formula  symmetry  case  method  remark  result  measured
cubic cerium magnesium antimonide Ce6Mg23Sb  Fm-3m, no. 225  -  r2SCAN meta-GGA  -  450 nm reflectance 59 %; 550 nm reflectance 59 %; 633 nm reflectance 59 %; 650 nm reflectance 59 %  -
triclinic ordered Hf0.5Ti2.5N2  P-1, no. 2  oxygen incorporated on the nitrogen sublattice (next to 1 Hf and 5 Ti), substituted fraction x = 1/12  MACE-MPA-0 (machine-learned potential)  -  substitution energy E_sub -1.15 eV  -
monoclinic Sc3AsS2Se4  Cm, no. 8  +1.5% [010] uniaxial strain  rVV10  -  energy difference ΔE with respect to the unstrained lattice 1.511 meV/atom; tension-positive uniaxial stress 1.368 GPa  -
triclinic C16H11ClN2O4  P-1, no. 2  -  r2SCAN+rVV10 shifted to the HSE06 gap  -  refractive index at 589 nm for light polarized at 6° to a 1.55; n(589 nm) at 49° from the b axis 2.01; principal index of refraction at λ = 589 nm with vibration direction 32° from c 2.28  -
triclinic ordered BeGe0.25Si0.75N2  P1, no. 1  -  r2SCAN meta-GGA  -  volume per atom 8.5 Å3/atom  -
L21 AlRu2Nb  -  -  GGA-PBEsol  -  formation energy per atom -0.64 eV per atom  -
orthorhombic Pd-Pt compound Pd2Pt(001) slab  Immm, no. 71  -  r2SCAN+rVV10  -  electron work function 5.01 eV  -
Rb2Tm2PuS6  C2/m  -  r2SCAN+rVV10  4f levels left out  energy above the hull (EAH) 18 meV/atom; D_calc 5.00 g/cc; net magnetic moment excluding 4f moments 0.00 μB per formula unit  -
orthorhombic Mo2O8P  P2_12_12_1, no. 19  -  r2SCAN+U  -  11 component of the elastic stiffness tensor in Voigt notation 118 GPa; 12 component of the elastic stiffness tensor in Voigt notation 17.8 GPa; 22 component of the elastic stiffness tensor in Voigt notation 143 GPa; 23 component of the elastic stiffness tensor in Voigt notation 43.8 GPa; 33 component of the elastic stiffness tensor in Voigt notation 193 GPa  -
orthorhombic ordered Ga0.75Al0.25P0.25As0.75  Pmm2, no. 25  mercury incorporated on the aluminum sublattice, substituted fraction x = 1/4  PET-MAD-S 1.6 (machine-learned potential)  -  substitution energy E_sub 1.81 eV  -
tetragonal hafnium titanium niobium carbide HfTiNbC3  I4mm, no. 107  -  GGA-PBEsol  -  bulk modulus B 276 GPa  -
Na3Sb(0001)/InGaN2(100) [wurtzite (11-20)]  -  -  r2SCAN+rVV10 with HSE06 band edges  -  valence-band edge of Na3Sb above that of InGaN2 0.76 eV; conduction-band edge of Na3Sb above that of InGaN2 0.05 eV  -
tetragonal K2CaZr(C2O4)4·8H2O  I-4, no. 82  -  r2SCAN+rVV10  -  potassium 3p occupation number per atom 6.0; barycentre of the filled part of the K 3p band referenced to the valence band edge E_v -10.19 eV; zirconium 4d occupation number per atom 1.7; barycentre of the filled part of the Zr 4d band referenced to the valence band edge E_v -4.22 eV; hydrogen 1s occupation number per atom 0.4; barycentre of the filled part of the H 1s band referenced to the valence band edge E_v -6.07 eV  -
orthorhombic MoCuTeO6  P2_12_12, no. 18  -  r2SCAN+U+rVV10  -  Bader volume averaged over Cu sites 9.1 Å³; Bader volume averaged over Mo sites 10.1 Å³; Bader volume averaged over Te sites 15.6 Å³; Bader volume averaged over O sites 13.4 Å³  -
HTB-FeF3  Cmcm, no. 63  300 K  r2SCAN+U  -  median free path ℓ of the phonons that carry heat 7.3 nm; median speed of heat-carrying phonons 2.5 km s⁻¹; median τ of heat-carrying phonons 2.8 ps  -
tetragonal terbium silver selenide TbAgSe2  I4_1md, no. 109  p-type transport  r2SCAN + spin-orbit coupling  The undoped crystal's own electrons and holes change the coefficient by 10 μV/K or more up to 10¹⁸ per cm³ at 900 K, and the second set's often at heavier doping and lower temperature too. Those values hang on the gap, and on giving electrons and holes the same relaxation time. r2SCAN usually makes a gap too narrow. In the DFT code and without spin-orbit coupling, HSE06 gives these bands a gap of 1.43 eV  highest power factor normalised by the relaxation time at 300 K 18 ×10¹⁰ W/(m K² s); highest power factor normalised by the relaxation time at 600 K 37 ×10¹⁰ W/(m K² s); highest power factor normalised by the relaxation time at 900 K 54 ×10¹⁰ W/(m K² s)  -
rhombohedral TiHfCN  R3m, no. 160  -  r2SCAN meta-GGA  -  magnitude of C_Q(Ti) 0.402 MHz; highest nuclear quadrupole resonance frequency of titanium 0.086 MHz; electric field gradient V_zz at C 0.07 ×10²¹ V/m²; C quadrupolar asymmetry parameter η_Q 0.00; electric field gradient V_zz at N -0.30 ×10²¹ V/m²; N quadrupolar asymmetry parameter η_Q 0.00  -
rhombohedral Ge2SbTe4  R-3m, no. 166  -  rev-vdW-DF2  -  D_calc 6.26 g/cc; formation energy ΔE_cp relative to the most competing phases 19 meV/atom; Fermi-level density of states 0.50 per eV per atom  Ge2SbTe4 (NaCl type, metastable, Fm-3m): density = 6.23 g/cm³ (film, X-ray reflectometry)
CaNiAs  P-6m2  (0001) surface, ending in half a plane of Ca over NiAs  r2SCAN meta-GGA  -  outward displacement of the outermost Ca atoms relative to the slab centre -0.42 Å  -
BaTiP2  P4/nmm  -  TASK  -  N(E) within ~0.4 eV of E_F 0.117 states/eV per atom  -
Lu(0001)/Gd2O3(110)  -  -  r2SCAN+rVV10 with HSE06 band edges  this method failed a lab check: a barrier's change between two metals on one substrate; 4f levels left out  n-type SBH 0.86 eV; p-type SBH 4.53 eV  -
monoclinic strontium titanium nitride Sr5Ti2N6  C2/c, no. 15  nitrogen vacancy, on the 8f position with (x, y, z) = (0.06, 0.48, 0.38)  r2SCAN with HSE06 band edges  -  emission linewidth at 300 K for electron capture by the +2 charge state 0.40 eV  -
rhombohedral In2NiGeO6  R3, no. 146  -  HSE06 hybrid DFT  -  computed widest gap in the density of states around E_F 3.114 eV; computed E_gap (HOMO-LUMO) 3.114 eV; maximum site-projected spin moment 1.745 μ_B  -
monoclinic hafnium nitride Hf3N4  C2/m, no. 12  silicon incorporated on the nitrogen sublattice, 4i site at (0.15, 0, 0.34)  r2SCAN with HSE06 band edges  further charges may be stable  E(3+/2+) - E_VBM 1.78 eV; E_CBM - E(3+/2+) 0.10 eV; E(2+/+) - E_VBM 1.79 eV; E_CBM - E(2+/+) 0.10 eV; E_CBM - E(+/0) 0.00 eV  -